DFT results

ZrGaAlGe (#119) was studied in r2SCAN, where its K0 equals 107 GPa.
VCo2Zn (#225) was studied in r2SCAN, where its K0 equals 187 GPa.
Within r2SCAN, CaLaY2 (#99) is found to have a K0 of 29 GPa.
Hf3Nb2Ge3 (#193) was studied in r2SCAN, where its K0 equals 157 GPa.
Within r2SCAN, Ca8La (#139) is found to have a K0 of 19 GPa.
Zr5CdPb3 (#193) was studied in r2SCAN, where its K0 equals 105 GPa.
InAl5As3Sb3 (#156) was studied in PET-OMAD-S (machine-learned potential), where its K0 equals 55 GPa.
Within r2SCAN, Ca8Nb7VO24(O2)4 (P1) is found to have a K0 of 98 GPa.
V4MnNi10 (#71) was studied in r2SCAN, where its K0 equals 219 GPa.
ScTaV2O6 (#146) was studied in r2SCAN+U, where its K0 equals 179 GPa.
MgLaAg2Cu2 (P-3m1) was studied in PET-MAD-S 1.6 (machine-learned potential), where its K0 equals 74 GPa.
Within r2SCAN, Ca3Zn4Sn2 (#12) is found to have a K0 of 44 GPa.
Within PET-OMAD-S (machine-learned potential), Ca2CuAl7 (#99) is found to have a K0 of 61 GPa.
Within r2SCAN, Y2Pt4In3Si (P-4m2) is found to have a K0 of 123 GPa.
Sm2ZnAl (#123) was studied in PBEsol, where its K0 equals 44 GPa.
RbAu3Se2 (P-3m1) was studied in r2SCAN, where its K0 equals 15 GPa.